DFT results

At the r2SCAN+U, scaled to measurement level, perovskite CsCaCl₃ shows an energy of Mn²⁺'s emission from r2SCAN+U of 2.23 eV.
At the r2SCAN+U, scaled to measurement level, MgZnSnO₄ (Imma) shows an energy of Mn²⁺'s emission from r2SCAN+U of 2.57 eV.
According to r2SCAN+U, scaled to measurement, Ca3TeO6 (P21/c) (ion: Mn2+) has an energy of Mn²⁺'s emission from r2SCAN+U of 2.11 eV.
At the r2SCAN+U, scaled to measurement level, Ca₃(CN₂)S₂ (C2/m) shows an energy of Mn²⁺'s emission from r2SCAN+U of 2.01 eV.